Ir2CoPtAl4 (Cmmm) was studied in MACE-MPA-0 (machine-learned potential), where its volume of the conventional unit cell equals 214.7 Å³, its number of atoms in the cell equals 16 and its volume per atom equals 13.42 Å³.
Sr2TiSnO6 (P4/mmm) was studied in PBEsol, where its volume of the conventional unit cell (Z = 1) equals 126.4 Å³.
Within PBEsol, AlGaP<sub>2</sub>O<sub>8</sub> (C2) is found to have a volume of the conventional unit cell of 352.4 Å³, a number of formula units Z of 2 and a volume per atom of 14.68 Å³.
InScN<sub>2</sub> (P3m1) was studied in PBEsol, where its volume of the conventional unit cell equals 117.0 Å³ and its number of formula units Z equals 2.
Cu<sub>4</sub>GaP<sub>10</sub> (R3m) was studied in r2SCAN, where its volume of the conventional unit cell (hexagonal axes) equals 758.3 Å³, its number of atoms in the cell equals 45 and its volume per atom equals 16.85 Å³.
Ca11La3Sm2O14 (P4mm) was studied in r2SCAN0, where its volume of the conventional unit cell equals 469.5 Å³ and its number of formula units Z equals 1.
Within SevenNet-0 (machine-learned potential), YCo<sub>2</sub>B<sub>2</sub>C (I4/mmm) is found to have a volume of the conventional unit cell of 129.5 Å³, a number of formula units Z of 2 and a volume per atom of 10.79 Å³.
Within r2SCAN+rVV10, LaGaTe<sub>3</sub> (P-1) is found to have a volume of the conventional unit cell of 2530 Å³, a number of atoms in the cell of 80 and a volume per atom of 31.63 Å³.